Calculated properties

Compound; Space group; Method; Result
monoclinic Ge2La4SSe; P2/m, monoclinic; r2SCAN+rVV10; "La–Ge nearest-neighbor distance 3.03 Å; La–S nearest-neighbor distance 3.08 Å; La–Se nearest-neighbor distance 3.11 Å"
tetragonal Nb4RuTa3; P4/mmm, tetragonal; r²SCAN; "electric field gradient Vzz at Ru -7.01 ×10²¹ V/m²; ηQ(Ru) 0.00; Ru quadrupolar coupling constant CQ (absolute value) 78.0 MHz; Ru NQR frequency ν_NQR (highest line) 23.4 MHz"